DFT results

[r2SCAN] CaLaPt2 (Fm-3m): calculated electronic band gap Eg with SOC included = 0.00 eV
[r2SCAN] amorphous Hf0.1667Si0.1667O0.6667, Ni interstitial, mean over sites (remark: the same calculation in HSE06 failed its lab check; a learned potential made the glass): triple donor level (3+/2+) above Ev = -0.46 eV, double donor level (2+/+) above Ev = 2.16 eV, donor level (+/0) above Ev = 3.34 eV
[r2SCAN+rVV10] Rb3Ce3NpS8 (R-3m): volume = 31.0 Å^3/atom
[r2SCAN] Hf2Zr2TaNb3Sn4 (C2): density of states within about 0.4 eV of the Fermi energy = 0.538 states/eV per atom
[r2SCAN+rVV10] Cu2ZnSiS4 (010) on top of GaS (0001): work of separation (WoS) = 0.272 J m-2, shortest distance across the interface = 2.45 Å, interfacial dipole = 0.664 eV
[r2SCAN] (101) Hf5Si4 surface (P4_12_12): electron work function = 4.47 eV
[r2SCAN] CuAlGeS4 (I-4) (remark: signs depend on the cell's orientation): electronic part of the linear electro-optic coefficient r63 = -1.02 pm/V, electronic part of the linear electro-optic coefficient r41 = -1.10 pm/V, electronic part of the linear electro-optic coefficient r13 = -1.07 pm/V, electronic part of the linear electro-optic coefficient r51 = -1.16 pm/V
[r2SCAN] La4RuRh (C2/c): Ru-site Vzz = 4.18 ×10²¹ V/m², Ru-site field-gradient asymmetry parameter = 0.25, magnitude of the Ru quadrupole coupling constant = 46.5 MHz, highest Ru NQR frequency = 13.8 MHz, Rh-site Vzz = 3.63 ×10²¹ V/m², Rh-site field-gradient asymmetry parameter = 0.77
[r2SCAN with the gap of HSE06, with independent particles] Sr2InOsO6 (P21/c): Im(ñ) of the film at 193 nm = 0.55, n_film(193 nm) = 2.26
[r2SCAN] MgRu2Al3 (P4/mmm): DOS(EF) = 0.21 per eV per atom
[r2SCAN] tetragonal SiS2: TDDFT absorption depth at 30.4 nm = 320.3 nm, TDDFT absorption depth at 58.4 nm = 17.7 nm, 30.4 nm reflectivity calculated with time-dependent DFT = 0.25 %, 58.4 nm reflectivity calculated with time-dependent DFT = 12.5 %
[PBEsol+DMFT] NiZr4N5 (I4/m): long-time d-shell moment in the paramagnet (maximum over sites) = 0.910 μB, highest instantaneous on-site magnetic moment of the d electrons = 1.025 μB
[r2SCAN+U] Ni3SiO5 (R-3): shear modulus G = 51 GPa, elastic modulus = 133 GPa
[r2SCAN] Sc2ZrRh3 (P4/mmm): Sc 3d partial density of states at the Fermi level per eV per Sc atom = 0.42, Zr 4d partial density of states at the Fermi level per eV per Zr atom = 0.83, Rh 4d partial density of states at the Fermi level per eV per Rh atom = 0.53
[r2SCAN] Pt6In2H (Fm-3m): average QTAIM charge of Pt = -0.38 e, average QTAIM charge of In = 1.13 e, average QTAIM charge of H = 0.03 e
[r2SCAN+D3(BJ)] GeAsSe (Pnna), +2.25% biaxial strain in the (001) plane: calculated minimum direct energy gap = 1.667 eV
[r2SCAN+rVV10] FeIn2Te4 (I-42m): electron effective mass = 0.41 mₑ
[r2SCAN] (111) TiSn2O4 surface (P4_2/mbc), O termination above O (out of SnO), Sn (out of SnO) and Sn: azimuthally averaged tensile surface stress = 0.1 N/m
[DD-RSH-CAM] Ba5Sb2OTe (P4/mmm): calculated minimum direct energy gap = 1.262 eV
[HSEsol] Cs2BeO2 (I4/mmm): calculated minimum direct energy gap = 4.282 eV
[MACE-MPA-0 (machine-learned potential)] TiCrC (R3m) (remark: without LO-TO splitting): top zone-centre optical mode = 519 1/cm
[r2SCAN] Lu2PdO4 (Cmce): convex hull distance ΔE_hull = 35 meV per atom, cohesive energy of the solid = 6.34 eV atom⁻¹, density = 9.83 g/cc
[r2SCAN] CoNi7Si8 (P-1): bulk modulus K = 185 GPa
[r2SCAN+U] Ni5MnO4(BO3)2 (Pmc2_1): DOS(EF) = 0.19 per eV per atom